| compound | symmetry | functional | remark | result |
|---|---|---|---|---|
| CsNaCdS2 | I-4m2 | BLYP | - | cell volume V 310.6 Å³; number of formula units Z 2 |
| Cu2AgSn | Fm-3m | PET-OMat-S (machine-learned potential) | - | cell volume V (Z = 4) 257.9 Å³; volume per atom 16.12 Å³ |
| Zr3CN2 | C2/m | MACE-MPA-0 (machine-learned potential) | - | cell volume V 299.1 Å³; number of atoms in the cell 24; volume per atom 12.46 Å³ |
| AuC4N3 | Ima2 | PET-OMAD-S+D3(BJ) (machine-learned potential) | doubtful: it relaxed to a cell whose proportions differ from the given one's by over 8% | cell volume V (32 atoms) 480.7 Å³ |
| LaPtBr | P-3m1 | r2SCAN+D3(BJ) | - | cell volume V 175.8 Å³; number of formula units Z 2 |
| potassium lithium molybdate | I-4 | r²SCAN | - | cell volume V (Z = 2) 263.7 Å³ |
| Ge2SnS2Te | P3m1 | r2SCAN+SOC | - | cell volume V 150.5 Å³; number of atoms in the cell 6 |
| Zr3Si3N8 | R3 | GGA-PBEsol | - | cell volume V (hexagonal axes, Z = 3) 489.7 Å³; volume per atom 11.66 Å³ |
| Sr2ZnO2Cl2 | C2/m | AM05 | - | cell volume V 278.9 Å³; number of formula units Z 2 |
| Mn2TiMoO7 | Cm | MACE-MPA-0 (machine-learned potential) | - | cell volume V (22 atoms) 316.0 Å³ |
| Fe7GaN2 | Fm-3m | r²SCAN | - | cell volume V 437.6 Å³; number of atoms in the cell 40 |
| lanthanum scandium oxide | P3m1 | MACE-MPA-0 (machine-learned potential) | - | cell volume V (Z = 1) 71.29 Å³ |
| layered perovskite Sr2MoO4 | I4/mmm | GGA-PBEsol | - | cell volume V 193.3 Å³; number of formula units Z 2 |
| Ca2CuNi2 | Immm | AM05 | - | cell volume V (10 atoms) 179.1 Å³ |
| Zr4N | Cmmm | MACE-MPA-0 (machine-learned potential) | - | cell volume V 194.2 Å³; number of atoms in the cell 10; volume per atom 19.42 Å³ |
| Ag2Nb2S5 | Pnma | r2SCAN+rVV10 | - | cell volume V 667.8 Å³; number of atoms in the cell 36 |